DFT results

crystal; symmetry; functional; remark; result
PtS; Fm-3m, no. 225; PBEsol; -; "unit cell volume (Z = 4) 122.9 Å³; volume per atom 15.36 Å³"
HfZrTi8Mn2; P-1; PBEsol; -; "unit cell volume (12 atoms) 194.2 Å³; volume per atom 16.18 Å³"
KNaCrO3; C2/c; PBE+U; -; "unit cell volume 342.7 Å³; number of atoms in the cell 24"
Ta7Ir; Pm-3, no. 200; OFR2; -; "unit cell volume 139.4 Å³; number of atoms in the cell 8; volume per atom 17.43 Å³"
Hf3Sn2C2; R-3m; r2SCAN; -; "unit cell volume (hexagonal axes) 358.3 Å³; number of formula units Z 3"
YbPd2Si; Pnma, no. 62; r2SCAN; -; "unit cell volume 277.8 Å³; number of atoms in the cell 16"
Sc3In3TiSe8; R-3m; MACE-MPA-0 (machine-learned potential); -; "unit cell volume (hexagonal axes) 1196 Å³; number of formula units Z 3"
GaIn2N3; P3m1, no. 156; MACE-MPA-0 (machine-learned potential); -; "unit cell volume 176.5 Å³; number of formula units Z 2"
MgPNS2; P21/c, no. 14; r2SCAN+rVV10; -; "unit cell volume 350.6 Å³; number of formula units Z 4"
Cs2NiAs2; Cmcm, no. 63; r2SCAN; -; unit cell volume (20 atoms) 647.4 Å³
YTaC2; R-3m, no. 166; PBEsol; -; "unit cell volume (hexagonal axes, Z = 3) 154.1 Å³; volume per atom 12.84 Å³"
K4SiO4; P21/c, no. 14; r2SCAN+rVV10; -; "unit cell volume 613.8 Å³; number of formula units Z 4"
W2CoNi2Si4; Imm2, no. 44; PET-OMat-S (machine-learned potential); -; unit cell volume (Z = 2) 256.4 Å³
Ga4PBiSb2; R3m, no. 160; r2SCAN; -; unit cell volume (hexagonal axes, 24 atoms) 656.9 Å³
CoPdAgIn; Pmmm, no. 47; PBEsol; doubtful: it relaxed to a cell whose proportions differ from the given one's by over 8%; "unit cell volume 61.04 Å³; number of formula units Z 1"
AgInGa4S4Se4; P-42m, no. 111; r2SCAN; -; unit cell volume (Z = 1) 338.8 Å³